{"compound": "cubic FeCo(110) covered by bcc Li(110)", "method": "r²SCAN+rVV10", "work of separation W_sep [J/m2]": 2.16, "shortest interatomic distance across the interface [Å]": 2.43, "work function of Li minus that of FeCo [eV]": -1.73}